DFT results

With r2SCAN+rVV10 shifted to the HSE06 gap, we obtain for PBr7 (space group Pnma) an a-axis refractive index at 589 nm of 2.83, a refractive index n along [010] at λ = 589 nm of 2.24 and a refractive index along the c axis at 589 nm of 2.54.
Calculations on Pb2TiO(AsO4)2 (space group P21/c) with r2SCAN shifted to the HSE06 gap yield a refractive index n along [010] at λ = 589 nm of 2.13, an index of refraction at 9° to the a-axis for a wavelength of 589 nm of 2.14 and a RI at 589 nm (close to the ab-plane normal) of 2.18.
With r2SCAN+rVV10 shifted to the HSE06 gap, we obtain for C22H12N2O2S (space group P-1) an index of refraction at 18° to the a-axis for a wavelength of 589 nm of 1.89, a n (λ = 589 nm, E at 25° to b) of 2.86 and a 589 nm refractive index for polarization 34° off the c-axis of 3.73.
Calculations on CaYAuTe3 (space group P21/m) with r2SCAN+rVV10 shifted to the HSE06 gap yield a RI at 589 nm (close to the ab-plane normal) of 3.46, a refractive index n along [010] at λ = 589 nm of 3.49 and an index of refraction at 7° to the a-axis for a wavelength of 589 nm of 3.90.
Calculations on LiNH2SO3 (space group Pca21) with r2SCAN shifted to the HSE06 gap yield an a-axis refractive index at 589 nm of 1.54, a refractive index n along [010] at λ = 589 nm of 1.55 and a refractive index along the c axis at 589 nm of 1.54. As measured, LiNH2SO3 (phase not stated) has a refractive index of 1.507 (at 589 nm, middle principal value).
Calculations on C6H11N2O4P (space group C2221) with r2SCAN+rVV10 shifted to the HSE06 gap yield an a-axis refractive index at 589 nm of 1.64, a refractive index n along [010] at λ = 589 nm of 1.55 and a refractive index along the c axis at 589 nm of 1.66.
With r2SCAN+rVV10 shifted to the HSE06 gap, we obtain for C16H12N8S2 (space group P-1) a n (λ = 589 nm, E at 21° to b) of 1.79, a 589 nm refractive index for polarization 43° off the c-axis of 2.14 and a 589 nm refractive index for polarization 48° off the c-axis of 2.47.
With r2SCAN shifted to the HSE06 gap, we obtain for Ag2CdZnF8 (space group P-1) a 589 nm refractive index for polarization 45° off the c-axis of 1.62, a n (λ = 589 nm, E at 44° to b) of 1.91 and an index of refraction at 34° to the a-axis for a wavelength of 589 nm of 2.02.
With r2SCAN+U shifted to the HSE06 gap, we obtain for NiGeO3 (space group R-3) an ordinary refractive index at 589 nm of 2.00 and a refractive index along the c axis at 589 nm of 2.01.
Calculations on LiBa2Fe2N3 (space group C2/c) with r2SCAN shifted to the HSE06 gap yield a refractive index n along [010] at λ = 589 nm of 3.10, a 589 nm refractive index for polarization 34° off the c-axis of 3.04 and an index of refraction at 32° to the a-axis for a wavelength of 589 nm of 4.18.
With r2SCAN+U shifted to the HSE06 gap, we obtain for MnTiTaO6 (space group P42nm) an ordinary refractive index at 589 nm of 2.32 and a refractive index along the c axis at 589 nm of 2.56.
Calculations on Rb2(PF6)F2 (space group C2/m) with r2SCAN shifted to the HSE06 gap yield a refractive index n along [010] at λ = 589 nm of 1.32, a 589 nm refractive index for polarization 48° off the c-axis of 1.34 and an index of refraction at 35° to the a-axis for a wavelength of 589 nm of 1.48.
With r2SCAN+rVV10 shifted to the HSE06 gap, we obtain for C18H6Ag2N14 (space group P21/c) an index of refraction at 4° to the a-axis for a wavelength of 589 nm of 1.63, a refractive index n along [010] at λ = 589 nm of 1.68 and a RI at 589 nm (close to the ab-plane normal) of 2.06.
With r2SCAN shifted to the HSE06 gap with spin–orbit coupling, we obtain for Rb2Pb(SeO3)2 (space group R-3m) an ordinary refractive index at 589 nm of 1.94 and a refractive index along the c axis at 589 nm of 1.80.
With r2SCAN shifted to the HSE06 gap, we obtain for Ca2AmNbO6 (space group Pc) a 589 nm refractive index for polarization 8° off the c-axis of 2.03, a refractive index n along [010] at λ = 589 nm of 2.03 and an index of refraction at 589 nm approximately perpendicular to the bc-plane of 2.06.
With r2SCAN+rVV10 shifted to the HSE06 gap, we obtain for Sr2CeHfAs4 (space group P2/m) an a-axis refractive index at 589 nm of 3.04, a refractive index n along [010] at λ = 589 nm of 3.31 and a RI (λ = 589 nm, ⊥ ab plane) of 3.27.